When Sc2CoSn2 (I41/amd) is calculated with r²SCAN, the 450 nm reflectance is 50 %, the 550 nm reflectance is 50 %, the 633 nm reflectance is 50 % and the 650 nm reflectance is 50 %.

When Pd4Ag3Au2 (C2/m) is calculated with r²SCAN, the 450 nm reflectance is 53 %, the 550 nm reflectance is 58 %, the 633 nm reflectance is 60 % and the 650 nm reflectance is 61 %.

We ran r²SCAN on HfTi2SnC (P4/mmm) and found that its 450 nm reflectance is 42 %, its 550 nm reflectance is 49 %, its 633 nm reflectance is 46 % and its 650 nm reflectance is 45 %.

We ran r²SCAN on the Sr-Ag-In compound Sr3Ag4In2 (No. 12) and found that its 450 nm reflectance is 65 %, its 550 nm reflectance is 68 %, its 633 nm reflectance is 64 % and its 650 nm reflectance is 64 %.

We ran r²SCAN on the zirconium aluminum carbide ZrAl8C7 (No. 166) and found that its 450 nm reflectance is 31 %, its 550 nm reflectance is 31 %, its 633 nm reflectance is 30 % and its 650 nm reflectance is 31 %.

When Pt3AuBe2 (P4/mmm) is calculated with r²SCAN, the 450 nm reflectance is 52 %, the 550 nm reflectance is 60 %, the 633 nm reflectance is 64 % and the 650 nm reflectance is 65 %.

We ran r²SCAN on ScTiZn2 (P4/mmm) and found that its 450 nm reflectance is 53 %, its 550 nm reflectance is 52 %, its 633 nm reflectance is 50 % and its 650 nm reflectance is 49 %.

When the titanium chromium platinum nitride Ti2CrPtN (No. 123) is calculated with r²SCAN, the 450 nm reflectance is 49 %, the 550 nm reflectance is 50 %, the 633 nm reflectance is 50 % and the 650 nm reflectance is 49 %.

When the La-Pd-Cu compound La3Pd4Cu2 (No. 12) is calculated with r²SCAN, the 450 nm reflectance is 50 %, the 550 nm reflectance is 50 %, the 633 nm reflectance is 44 % and the 650 nm reflectance is 43 %.

We ran r²SCAN on PdAu8In2 (C2/m) and found that its 450 nm reflectance is 56 %, its 550 nm reflectance is 66 %, its 633 nm reflectance is 71 % and its 650 nm reflectance is 72 %.

When Hf3Mo2Ga3 (P63/mcm) is calculated with r²SCAN, the 450 nm reflectance is 52 %, the 550 nm reflectance is 53 %, the 633 nm reflectance is 55 % and the 650 nm reflectance is 55 %.

When the Rh-Ir-Cu compound Rh2Ir3Cu (No. 15) is calculated with r²SCAN, the 450 nm reflectance is 73 %, the 550 nm reflectance is 77 %, the 633 nm reflectance is 79 % and the 650 nm reflectance is 79 %.

We ran r²SCAN on the Ba-Au-Al compound Ba2Au3Al (No. 25) and found that its 450 nm reflectance is 44 %, its 550 nm reflectance is 47 %, its 633 nm reflectance is 50 % and its 650 nm reflectance is 52 %.

When the Au-Zn compound Au4Zn3 (No. 166) is calculated with r²SCAN, the 450 nm reflectance is 71 %, the 550 nm reflectance is 78 %, the 633 nm reflectance is 88 % and the 650 nm reflectance is 89 %.

When the Sc-Co-Sn compound Sc5Co4Sn (No. 123) is calculated with r²SCAN, the 450 nm reflectance is 52 %, the 550 nm reflectance is 48 %, the 633 nm reflectance is 47 % and the 650 nm reflectance is 48 %.

We ran r²SCAN on Dy9Sb5O5 (P4/n) and found that its 450 nm reflectance is 37 %, its 550 nm reflectance is 34 %, its 633 nm reflectance is 31 % and its 650 nm reflectance is 30 %.

We ran r2SCAN+rVV10 on the barium antimonide Ba11Sb10 (No. 71) and found that its 450 nm reflectance is 38 %, its 550 nm reflectance is 41 %, its 633 nm reflectance is 39 % and its 650 nm reflectance is 39 %.

We ran r²SCAN on marcasite-type RuN2 and found that its 450 nm reflectance is 46 %, its 550 nm reflectance is 55 %, its 633 nm reflectance is 60 % and its 650 nm reflectance is 60 %.

We ran r²SCAN on Y3Cu (Immm) and found that its 450 nm reflectance is 50 %, its 550 nm reflectance is 48 %, its 633 nm reflectance is 49 % and its 650 nm reflectance is 50 %.

We ran r²SCAN on the nickel rhodium silicide NiRhSi2 (No. 99) and found that its 450 nm reflectance is 46 %, its 550 nm reflectance is 50 %, its 633 nm reflectance is 50 % and its 650 nm reflectance is 49 %.

We ran r²SCAN on La3Tl5 (Cmcm) and found that its 450 nm reflectance is 51 %, its 550 nm reflectance is 55 %, its 633 nm reflectance is 57 % and its 650 nm reflectance is 57 %.

When the Ti-Ta-Pd-Au compound TiTaPdAu (No. 99) is calculated with r²SCAN, the 450 nm reflectance is 50 %, the 550 nm reflectance is 60 %, the 633 nm reflectance is 59 % and the 650 nm reflectance is 58 %.

We ran r²SCAN on the Ca-Rh-Ga compound Ca5Rh12Ga7 (No. 166) and found that its 450 nm reflectance is 57 %, its 550 nm reflectance is 64 %, its 633 nm reflectance is 61 % and its 650 nm reflectance is 61 %.

When the lanthanum nickel palladium phosphide LaNiPdP2 (No. 129) is calculated with r²SCAN, the 450 nm reflectance is 42 %, the 550 nm reflectance is 43 %, the 633 nm reflectance is 48 % and the 650 nm reflectance is 47 %.